DFT results

Crystal, Functional, "S_vib(298 K, r2SCAN) [J/(mol K)]", "Highest zone-centre mode frequency from r²SCAN, neglecting LO–TO splitting [1/cm]", "Softest unstable phonon frequency calculated with the r2SCAN functional (negative, or 0 if there is none) [1/cm]", "Minimum optical phonon frequency at q = 0 (r2SCAN, imaginary given as negative) [1/cm]", Phonon DOS centroid (r2SCAN) [1/cm], Zero-point energy (r2SCAN) [meV/atom]
211 MAX phase Nb2AlC, "r2SCAN, harmonic", 83.6, 634, 0, 85, 318, 59.1